First-principles data

formula; space group; theory; calculated surface electronic gap from a semilocal exchange-correlation functional [eV]
Ba2MgAsP; Cmc21; a search for surface states (r2SCAN); 1.30